First-principles data

Task: estimate the r2SCAN+rVV10 result for Cd3ZnSe4 (cadmium zinc selenide) (P-43m).
Answer: crystal density 5.57 g/cm3, signed distance to the hull of all other phases (positive above) 9 meV atom⁻¹ and cohesion energy 2.80 eV per atom